Simulation summary

Formula	Space group	Theory	Result
monoclinic PbW$_{2}$O$_{8}$	P2/c	HSE06	cell volume V (Z = 2) 286.2 Å³; volume per atom 13.01 Å³
tetragonal CoRuSi$_{2}$	P4mm	PBE	cell volume V (Z = 1) 49.48 Å³; volume per atom 12.37 Å³
monoclinic ScIn$_{4}$N$_{5}$	Cm	PET-OMAD-S (machine-learned potential)	cell volume V 305.0 Å³; number of formula units Z 2
CsSrBr3	Cm	PBEsol	cell volume V (Z = 2) 414.5 Å³
trigonal Li$_{2}$NbF$_{6}$	P$\bar{3}$1m	PBE	cell volume V 103.0 Å³; number of atoms in the cell 9; volume per atom 11.45 Å³
Ga3BP4	R3m	r²SCAN+D4	cell volume V (hexagonal axes) 429.6 Å³; number of formula units Z 3
NbMo3O11	Cm	r²SCAN	cell volume V 410.4 Å³; number of atoms in the cell 30; volume per atom 13.68 Å³
CaZn2AlSi	Imm2	PET-OMat-S (machine-learned potential)	cell volume V (10 atoms) 187.2 Å³
orthorhombic CrSbF$_{8}$	Cmcm	r²SCAN+U	cell volume V (Z = 4) 583.2 Å³
monoclinic TiNiSi$_{4}$	C2/m	r²SCAN	cell volume V 175.3 Å³; number of formula units Z 2
schreibersite (triiron phosphide)	-	RPBE	cell volume V 369.0 Å³; number of atoms in the cell 32
Li2HgSnF8	Cmmm	r²SCAN	cell volume V 306.5 Å³; number of atoms in the cell 24; volume per atom 12.77 Å³